crystal	symmetry	functional	remark	result
C6H8Li2O4	P-1	r2SCAN+rVV10 shifted to the HSE06 gap	-	direct-transition absorption onset at α = 1 × 10⁴ cm⁻¹ 6.72 eV; calculated absorption onset energy minus bandgap 0.02 eV; direct-transition absorption onset at α = 10 × 10⁴ cm⁻¹ 7.26 eV; 589 nm absorption coefficient due to k-conserving transitions 0.00 per μm; ideal solar cell efficiency for a 0.5 μm thick absorber with direct absorption only 0.0 %
Hf0.8Be0.2O1.1N0.47 on Si	-	r2SCAN with hybrid band edges	a learned potential made the glass; this method failed its lab check	electron tunneling barrier 1.17 eV; hole tunneling barrier 2.009 eV
C10H12Br6N4O	Fdd2, No. 43	r2SCAN+rVV10 shifted to the HSE06 gap	-	refractive index n_a at 589 nm 1.71; refractive index along the b axis at 589 nm 2.01; refractive index n_c at 589 nm 1.84
PtMgLa	Pnma, No. 62	r²SCAN	-	reflectance at a wavelength of 450 nm 47 %; reflectance at a wavelength of 550 nm 55 %; reflectance at a wavelength of 633 nm 55 %; reflectance at a wavelength of 650 nm 55 %
In2ZnIr2NiZr3	Amm2, No. 38	r²SCAN	-	D(E_F) 0.63 per eV per atom
Ni5ScSb	P4/mmm, No. 123	r²SCAN	-	real relative permittivity (n² − k²) at 633 nm -13; imaginary part of the dielectric function at 633 nm 30
Rh3Ti2Hf3	Immm, No. 71	r²SCAN	-	Ti spin moment magnitude (with SOC) 0.59 μ_B
CeEuN2	R-3m	r²SCAN	-	n(Eu 4f) per atom summed over filled states 6.6; centroid of the occupied Eu 4f PDOS (E_F = 0) -0.32 eV; n(N 2p) per atom summed over filled states 3.9; centroid of the occupied N 2p PDOS (E_F = 0) -2.51 eV
C7H10O4S2	Cc, No. 9	r2SCAN+rVV10	-	n(C 2p) per atom summed over filled states 2.7; occupied C 2p band center relative to the valence band maximum -5.41 eV; n(H 1s) per atom summed over filled states 0.6; occupied H 1s band center relative to the valence band maximum -5.27 eV; n(O 2p) per atom summed over filled states 4.5; occupied O 2p band center relative to the valence band maximum -3.76 eV
C10H12Se4	P2_1/c, No. 14	r2SCAN+rVV10	-	mean Bader effective charge Q_B of C -0.23 e; mean Bader effective charge Q_B of H 0.05 e; mean Bader effective charge Q_B of Se 0.42 e
Cu2CaBa2Tl2O8	I4/mmm, No. 139	LDA	-	heat of formation -1.81 eV/atom
Sc2CeCs2Se6	C2/m, No. 12	r2SCAN+rVV10	-	second-order elastic constant C46 6.4 GPa